Calculated properties

Calculations on the interface between Cr(110) and ZrO<sub>2</sub>(210) (polar orthorhombic hafnia type) with r²SCAN+rVV10 (remark: this method failed a lab check: a work of adhesion's change between two substrates) yield a work of separation of 1.58 J/m², a work of adhesion (at most twice the metal's surface energy) of 1.58 J/m² and a contact angle of 120 degrees. Calculations on Sn(100) on LiGaO2(010) (β-NaFeO2 structure) with r²SCAN+rVV10 (remark: this method failed a lab check: a work of adhesion's change between two substrates) yield a work of separation of 0.89 J/m², a work of adhesion (at most twice the metal's surface energy) of 0.89 J/m² and a contact angle of 60 degrees.